r²SCAN gives RhMgSrGe2 in I-4m2 a field gradient's asymmetry (Rh) of 0.00, a field gradient Vzz (Ge) of 7.51 ×10²¹ V/m², a field gradient's asymmetry (Ge) of 0.70, a quadrupole coupling size (Ge) of 35.6 MHz and a highest NQR line (Ge) of 5.69 MHz.